Computed values

1. TiN(001)/ZrO2(001) (tetragonal zirconia type) stack: r2SCAN+rVV10 (remark: this method failed a lab check: a work of adhesion's change between two substrates) work of separation 1.19 J m-2, work of adhesion (capped at twice the metal surface energy) 1.19 J m-2, Young contact angle θ_Y 110 degrees
2. gallium arsenide, N_As-B_Ga associate: r²SCAN lowest energy found relative to the nearest-neighbour configuration for defects 4.7 Å apart in charge state 0 -0.66 eV